crystal & symmetry & method & result \\
\hline
Ta2Ag & P-3m1 & MACE-MPA-0 (machine-learned potential) & cell volume V 53.65 Å³; number of formula units Z 1 \\
ZnAlSbTe & R3m & r2SCANh & cell volume V (hexagonal axes, Z = 3) 346.9 Å³ \\
NaLuSe₂ & R3̄m & r2SCAN+rVV10 & cell volume V (hexagonal axes) 289.7 Å³; number of formula units Z 3; volume per atom 24.14 Å³ \\
H₂As₂ZrO₆ & P3̄ & rVV10 & cell volume V (11 atoms) 144.6 Å³; volume per atom 13.14 Å³ \\